At the r2SCAN level, trigonal SrPaMoO₆ (space group P3̄1c) shows a net spin moment of 0.11 Bohr magnetons per atom.

At the MVS level, orthorhombic europium(III) fluoride (space group Pnma) shows a net spin moment of 1.50 Bohr magnetons per atom.